formula	symmetry	case	method	remark	surface formation energy [J/m^2]
NaFeGe2O6	C2/c	(001) surface, 10.5 Å film	HISS	not the ground state; doubtful: it includes the strain energy of another functional's geometry	1.28
PbCO2Cl(110) surface	C2/m	t_film = 16.6 Å	DFT (PBEsol)	-	0.20
Zn3Al2Te6(11-23) surface	R3	-	r²SCAN+rVV10	-	0.55
CrFe4(011) surface	Fmmm	-	DFT (r2SCAN)	-	2.31
CsTl2NbTe4(001) surface	I-42m	t_film = 13.5 Å	DFT (PBEsol)	-	0.10
kotulskite (PdTe)	P63/mmc	(10-10) surface, 14.4 Å film	DFT (PBEsol)	-	0.57
ScNbSi(100) surface	I4/mmm	t_film = 3.8 Å	SevenNet-0 (machine-learned potential)	-	1.84
MnP-type PtSi(011) surface	-	-	DFT (r2SCAN)	-	1.23